Computed values

Task: estimate the r2SCAN+U+rVV10 result for Ti2IBr3 [Pmn21].
Answer: conventional cell volume 352.8 Å³ and number of formula units Z 2

Task: estimate the PET-MAD-S 1.6 (machine-learned potential) result for zinc blende ZnSe [F-43m].
Answer: conventional cell volume (Z = 4) 181.8 Å³

Q: What does r2SCAN give for Hf2CoAl8 [P4/mmm]?
A: The conventional cell volume is 177.2 Å³, the number of formula units Z is 1 and the volume per atom is 16.11 Å³.

Q: What does r2SCAN+rVV10 give for (PHF2)(HPOF2) [P-1]?
A: The conventional cell volume is 246.6 Å³ and the number of formula units Z is 2.

Task: estimate the r2SCAN+U result for La15Cu16AuO48 [Cm].
Answer: conventional cell volume (160 atoms) 1870 Å³

Task: estimate the r2SCAN+rVV10 result for Sr2MgH6 [P-3m1].
Answer: conventional cell volume (9 atoms) 107.3 Å³ and volume per atom 11.92 Å³

Task: estimate the LDA result for CaCu5-type LaNi5 [P6/mmm] (remark: doubtful).
Answer: conventional cell volume 79.37 Å³ and number of formula units Z 1

Task: estimate the PBE result for Ca3NiO4 [Pm-3m].
Answer: conventional cell volume (Z = 1) 103.3 Å³ and volume per atom 12.91 Å³

Q: What does AM05 give for BaMgHg2Al2 [P-3m1]?
A: The conventional cell volume is 143.9 Å³ and the number of formula units Z is 1.

Task: estimate the PET-MAD-S 1.6 (machine-learned potential) result for Al3PSb2 [I-4m2].
Answer: conventional cell volume 315.1 Å³ and number of formula units Z 2

Q: What does PBEsol give for Ti4CoIrAl4 [P-1] (remark: doubtful: it relaxed to a cell whose proportions differ from the given one's by over 8%)?
A: The conventional cell volume (10 atoms) is 147.4 Å³ and the volume per atom is 14.74 Å³.

Q: What does PET-OMat-S (machine-learned potential) give for Fe3CoMnNi [P4mm]?
A: The conventional cell volume is 68.22 Å³ and the number of formula units Z is 1.

Task: estimate the r2SCAN result for Sc3Co2Si3 [Cmcm].
Answer: conventional cell volume (Z = 4) 497.9 Å³ and volume per atom 15.56 Å³

Task: estimate the r2SCAN+U result for BaCoO2 [P3121].
Answer: conventional cell volume (Z = 3) 202.0 Å³ and volume per atom 16.83 Å³

Task: estimate the r2SCAN+D3(BJ) result for Hf2SnSSe5 [P3m1].
Answer: conventional cell volume (9 atoms) 226.3 Å³

Q: What does MACE-MPA-0+D3(BJ) (machine-learned potential) give for bronze-phase titanium dioxide?
A: The conventional cell volume (24 atoms) is 290.3 Å³.

Q: What does r2SCANh give for AuBe5-type ZrNi5?
A: The conventional cell volume is 294.2 Å³ and the number of formula units Z is 4.

Task: estimate the PET-OMAD-S (machine-learned potential) result for PbTi2SnS6 [P4/mmm].
Answer: conventional cell volume 206.7 Å³ and number of atoms in the cell 10

Q: What does rigid-ion Morse (force field) give for SiO2 [P213]?
A: The conventional cell volume is 339.9 Å³ and the number of formula units Z is 8.

Q: What does PBEsol give for Pb3GeSn2S2Se4 [Amm2]?
A: The conventional cell volume is 621.5 Å³ and the number of atoms in the cell is 24.

Task: estimate the vdW-DF2 result for HfNbCS [P-6m2].
Answer: conventional cell volume (8 atoms) 122.9 Å³ and volume per atom 15.36 Å³

Task: estimate the OFR2 result for MgScInZn [Pmmm].
Answer: conventional cell volume (4 atoms) 78.00 Å³ and volume per atom 19.50 Å³

Task: estimate the r2SCAN result for HfZr2NbZn8 [R3m].
Answer: conventional cell volume (hexagonal axes, Z = 3) 575.3 Å³

Q: What does AM05 give for Co2FePb [Fm-3m]?
A: The conventional cell volume (Z = 4) is 216.1 Å³.